Simulation summary

compound	symmetry	case	method	remark	maximum site-projected spin moment [μ_B]	experiment
orthorhombic VNbO4	Cmm2	parallel spin configuration	hybrid DFT (HSE06)	-	1.798	-
tetragonal CsCdCl2Br	P4/mmm	neutral point defect V_Cs, calculated in a cell of 40 atoms	DD-RSH-CAM	-	0.055	-
thortveitite-type Mn2As2O7	-	-	DFT (PBEsol)	not the ground state; doubtful: the result may have an error that comes from the set-up or the analysis	4.253	-
triclinic CsVSSe2	P-1	(010) surface plane, 13.1-Å-thick slab	DFT (r2SCAN)	-	1.442	-
monoclinic ZrV2Te4	Cm	-	DFT-LDA	-	2.320	-
tetragonal RbLi2CrO4	I-42m	ferromagnetic order	hybrid DFT (HSE06)	-	0.979	-
orthorhombic FeNbO4	Pnc2	-	hybrid DFT (HSE06)	not the ground state	4.192	-
M'-type GdTaO4	-	(010) surface plane, 16.4-Å-thick slab	HISS	-	6.932	-
rhombohedral NaGdSe2	R-3m	-	DFT (r2SCAN)	-	7.020	-
NaOsF6	R-3m	-	vdW-DF-C09	-	2.013	-
rhombohedral BiFeO3	R3c	-1% biaxial strain in the (11-20) plane	WC	-	3.586	unstrained BiFeO3 (R3c): ordered moment 3.8 μB (for Fe, approximate)
orthorhombic ZnNiO2	Pmmm	-	AM05	-	1.244	-